First-principles data

crystal	space group	theory	result
CaCdTi2O6 (calcium cadmium titanium oxide)	R3	DFT (r2SCAN)	net moment 0.00 μB per atom
K2AgAsSe4	I-42m	an optimally tuned hybrid with spin-orbit coupling	calculated band gap 1.99 eV